NaAlGe [P4/nmm] by DFT-r2SCAN => averaged Na self-IFC 28 N/m, averaged Al self-IFC 110 N/m, averaged Ge self-IFC 106 N/m
a-Si26.1Ba13.9Sr2.1O37.7N20.3 by DFT-r2SCAN (remark: a learned potential made the glass) => ε_s 9.852